DFT results

[r2SCAN] Li2IrC (space group #71): conventional cell volume = 95.12 Å³, number of formula units Z = 2
[r2SCAN+D4] (SeCl3)(SO3Cl) (space group #147): unit cell volume = 401.0 Å³, number of formula units Z = 2
[r2SCAN] Sr5As2S2 (space group Pnma): volume of the conventional unit cell = 1131 Å³, number of atoms in the cell = 36, volume per atom = 31.42 Å³
[PET-OMat-S (machine-learned potential)] Li9Al4 (space group #12): unit cell volume (Z = 2) = 428.9 Å³, volume per atom = 16.50 Å³
[r2SCAN] YGaO2 (space group #156): volume of the conventional unit cell = 1030 Å³, number of atoms in the cell = 72
[MACE-MPA-0 (machine-learned potential)] potassium aurate (space group #164): unit-cell volume = 62.90 Å³, number of formula units Z = 1, volume per atom = 15.73 Å³
[r2SCAN] Au2Al2STeSe2 (space group #5): unit-cell volume = 395.2 Å³, number of formula units Z = 2, volume per atom = 24.70 Å³
[HSE12s] Ta7Ni6 (space group R-3m): conventional cell volume (hexagonal axes, 39 atoms) = 554.8 Å³